| formula | space group | functional | average volume of strontium atoms by Bader partitioning [Å^3] | average volume of bismuth atoms by Bader partitioning [Å^3] | average volume of scandium atoms by Bader partitioning [Å^3] | average volume of oxygen atoms by Bader partitioning [Å^3] |
|---|---|---|---|---|---|---|
| Sr2BiScO6 | Fm-3m | DFT (r2SCAN) | 17.4 | 11.4 | 7.9 | 14.3 |